Computed values

## monoclinic Ga₄Se₃S (space group No. 8)
rev-vdW-DF2 results
volume of the conventional unit cell: 385.7 Å³
number of formula units Z: 2

## hexagonal intermetallic SrLa₂Zn₃Ag₃ (space group No. 189)
r2SCAN results
volume of the conventional unit cell: 221.3 Å³
number of atoms in the cell: 9

## triclinic CdAlInSeTe₃ (space group No. 1)
PBEsol results
volume of the conventional unit cell (Z = 1): 219.3 Å³

## tetragonal intermetallic Sr₃Mg₂ (space group No. 123)
PET-OMAD-S (machine-learned potential) results
volume of the conventional unit cell: 385.9 Å³
number of atoms in the cell: 10

## rhombohedral Mg₃Zn₄S₂Se₅ (space group No. 160)
AM05 results
volume of the conventional unit cell (hexagonal axes, Z = 3): 994.7 Å³

## cubic intermetallic NbMo (space group No. 221)
PET-OMat-S (machine-learned potential) results
volume of the conventional unit cell (Z = 1): 33.86 Å³

## orthorhombic intermetallic NbW (space group No. 65)
PBE results
volume of the conventional unit cell: 67.64 Å³
number of formula units Z: 2

## Ti4NiAg (space group P4/mmm)
HSE06 results
volume of the conventional unit cell (Z = 1): 94.62 Å³

## CaAu11Si (space group C2/m)
r2SCAN results
volume of the conventional unit cell: 487.2 Å³
number of formula units Z: 2

## Na2MgZnAs2 (space group P-4m2)
r2SCAN results
volume of the conventional unit cell: 129.7 Å³
number of atoms in the cell: 6

## NaInS2 (space group R-3m)
PBEsol results
volume of the conventional unit cell (hexagonal axes): 248.8 Å³
number of atoms in the cell: 12

## trigonal SnPt₄S₃Se₇ (space group No. 156)
rev-vdW-DF2 results
volume of the conventional unit cell: 313.3 Å³
number of atoms in the cell: 15
volume per atom: 20.88 Å³

## Cu3AsS4 (space group Pmn21)
PET-OMat-S (machine-learned potential) results
volume of the conventional unit cell: 297.5 Å³
number of formula units Z: 2

## trigonal promethium samarium fluoride (PmSmF₆) (space group No. 150)
r2SCAN results
volume of the conventional unit cell (24 atoms): 296.9 Å³
volume per atom: 12.37 Å³

## NaCl-type magnesium selenide
rSCAN results
volume of the conventional unit cell: 162.7 Å³
number of atoms in the cell: 8

## orthorhombic intermetallic SrPdAl (space group No. 62)
r2SCAN results
volume of the conventional unit cell: 277.0 Å³
number of atoms in the cell: 12